Calculated properties

In3WO6 [P-1, #2] / r2SCAN+U / net moment per formula unit: 0.00 μB
WAlSi [P3212, #153] / LDA / net moment per formula unit: 0.00 μB
ScCrTe3 [P6322] / HSE06 (remark: the magnetic order is undecided) / net moment per formula unit: 0.00 μB
Na4Co3O8 [P4132, #213] / r2SCAN+U (remark: the magnetic order is undecided) / net moment per formula unit: 0.00 μB